When a (110) film of Al2PAs (about 8 Å thick, with Sb for the outermost As) is calculated with DFT-HSE06, the electron affinity is 4.14 eV.